Calculated properties

1. Mn2CoGe2 (Pmma): r²SCAN volume of the unit cell 143.1 Å³, number of atoms in the cell 10, volume per atom 14.31 Å³
2. AuCoAs (P-62m): SevenNet-0 (machine-learned potential) (remark: doubtful: it relaxed to a cell whose proportions differ from the given one's by over 8%) volume of the unit cell 144.2 Å³, number of atoms in the cell 9, volume per atom 16.02 Å³
3. KMnUS3 (Cmcm): r²SCAN volume of the unit cell (24 atoms) 610.3 Å³, volume per atom 25.43 Å³
4. MgHgW2O8 (P2): GGA-PBEsol volume of the unit cell 144.6 Å³, number of formula units Z 1
5. Y6Ag4AlGa (C2/m): HSE06 volume of the unit cell 575.8 Å³, number of formula units Z 2
6. AlInSe4 (C2/m): rVV10 volume of the unit cell 607.2 Å³, number of formula units Z 4
7. GaSeBr7 (Pc): rev-vdW-DF2 volume of the unit cell 602.1 Å³, number of formula units Z 2
8. Ag2CrO2 (P-3m1): r²SCAN volume of the unit cell (Z = 1) 65.12 Å³
9. KYS2 (P63/mmc): CHGNet 0.3.0 (machine-learned potential) volume of the unit cell (Z = 2) 211.7 Å³, volume per atom 26.46 Å³
10. Pd3Au8 (C2/m): GGA-PBEsol volume of the unit cell (Z = 2) 357.3 Å³, volume per atom 16.24 Å³
11. FeCu4Ni4 (I4/mmm): PET-OMat-S (machine-learned potential) volume of the unit cell 203.3 Å³, number of atoms in the cell 18, volume per atom 11.30 Å³
12. Hf4C3O (Cmmm): PET-OMAD-S (machine-learned potential) volume of the unit cell (Z = 2) 192.9 Å³, volume per atom 12.06 Å³
13. CoNi4 (I4/m): r2SCAN+rVV10 volume of the unit cell 104.4 Å³, number of atoms in the cell 10
14. Na2TaBiS6 (R-3): r²SCAN volume of the unit cell (hexagonal axes, 30 atoms) 693.0 Å³, volume per atom 23.10 Å³
15. KLi2F3 (Immm): GGA-PBEsol volume of the unit cell 137.5 Å³, number of atoms in the cell 12
16. La2ScTiO6 (Fm-3m): r²SCAN volume of the unit cell 510.2 Å³, number of atoms in the cell 40